Simulation summary

DFT (PBE) run on UZn3P3 in P63/mmc finished: cell volume V = 271.7 Å³, number of formula units Z = 2
GFN1-xTB (tight binding) run on indium gallium aluminum nitride In2Ga2AlN5 in Imm2 finished: unit cell volume = 284.9 Å³, number of formula units Z = 2
DFT (r2SCAN) run on K2GeCl6 in I4/m finished: unit cell volume = 470.1 Å³, number of atoms in the cell = 18, volume per atom = 26.11 Å³
DFT (r2SCAN) run on titanium vanadium selenide Ti2VSe4 in Cm finished: unit-cell volume (Z = 2) = 281.5 Å³, volume per atom = 20.11 Å³